DFT results

Mg3Sn3Zn2O8 (magnesium tin zinc oxide) (space group P4mm)
functional: hybrid DFT (HSE06)
volume of the conventional unit cell (16 atoms): 209.4 Å³

K4Cu3MnF12 (potassium copper manganese fluoride) (space group P4_2/mmc)
functional: DFT (r2SCAN)
volume of the conventional unit cell (Z = 2): 538.0 Å³
volume per atom: 13.45 Å³

scheelite WSrO4 (space group I4_1/a)
functional: hybrid DFT (HSE06)
volume of the conventional unit cell: 355.4 Å³
number of formula units Z: 4
volume per atom: 14.81 Å³

Cd2Zr3Se8 (cadmium zirconium selenide) (space group R-3m)
functional: r2SCAN+rVV10
volume of the conventional unit cell (hexagonal axes): 1033 Å³
number of formula units Z: 3